Simulation summary

Mo₃S₃Se₅W [P3m1]; GFN1-xTB (tight binding) (remark: doubtful: it relaxed to a cell whose proportions differ from the given one's by over 8%); volume of the conventional unit cell 225.8 Å³; number of formula units Z 1
BiNiO₃ [P2₁/c]; DFT (r2SCAN); volume of the conventional unit cell 980.8 Å³; number of atoms in the cell 80
Al₂Ge₂Ni₇ [P-6m2]; DFT (PBE); volume of the conventional unit cell 136.9 Å³; number of atoms in the cell 11
wurtzite MgS [P6₃mc]; DFT (PBE); volume of the conventional unit cell (4 atoms) 92.40 Å³